Calculated properties

| crystal | space group | system | theory | result | lab value |
|---|---|---|---|---|---|
| PbCu6O2(SeO3)2Cl5 | C2/m | - | r²SCAN+U+rVV10 | mean Bader charge on lead atoms 1.43 e; mean Bader charge on copper atoms 1.09 e; mean Bader charge on selenium atoms 2.10 e; mean Bader charge on chlorine atoms -0.63 e; mean Bader charge on oxygen atoms -1.13 e | - |
| Rb4Fe2O5 | C2/c | at 300 K | r²SCAN+U | size of cubic forces relative to harmonic forces in per cent for classical thermal motion 21; percentage contribution of four-phonon processes to the scattering of heat-carrying phonons 18; 100 × κC/(κP + κC) 36 | - |
| NaI | Fm-3m | - | r²SCAN+rVV10 | shear modulus G 11.0 GPa; elastic modulus (E) 27.7 GPa; transverse contraction ratio 0.26; mass density 3.80 g/cm³; bulk modulus B 18.9 GPa; Ranganathan–Ostoja-Starzewski anisotropy index 0.57 | shear modulus 8.56 GPa (rock salt, single crystal, 298 K, Hill average of single-crystal constants, ultrasonic pulse), Young's modulus 22 GPa, Poisson's ratio 0.271 (rock salt, single crystal, 295 K, Hill average of single-crystal constants, ultrasonic pulse), density 3.67 g/cm³ (undoped), bulk modulus 15 GPa (cubic, polycrystal, 293 K) |
| AgCdICl2 | Cm | - | PET-OMAD-S (machine-learned potential) | ω_max(Γ) of the simulation cell 240.7 cm^-1 | - |
| Na6(PO4)2·H2O | C2/c | - | r2SCAN | elastic modulus c46 0.3 GPa | - |
| Cu2InO4 | I41/a | - | r2SCAN | E_hull 2 meV atom⁻¹; cohesive energy 4.18 eV/atom; mass density 7.04 g/cm³ | - |
| CoNiPt6 | P4/mmm | - | r²SCAN+SOC | spin magnetization 0.46 T | - |
| NaInS2 | R-3m | (10-17) face | r²SCAN+rVV10 | E_surf 0.56 J/m2 | - |
| Li4(OH)3Cl | P21/m | - | r2SCAN | shear modulus G 11.8 GPa; elastic modulus (E) 30.3 GPa; transverse contraction ratio 0.29; mass density 1.57 g/cm³; bulk modulus B 22.1 GPa; Ranganathan–Ostoja-Starzewski anisotropy index 0.97 | - |
| Ba6Au3Sb | Amm2 | (100) surface | r2SCAN | E_surf 0.42 J/m2 | - |
| ZrxSi1−xO2 (x = 0.975) | P21/c | random solid solution | HSE06 | calculated electronic band gap Eg with SOC included 5.25 eV; calculated minimum vertical gap between the valence and conduction bands 5.32 eV | - |
| LaNi2Cu | R3m | - | r2SCAN | volume per atom 17.5 Å³ per atom | - |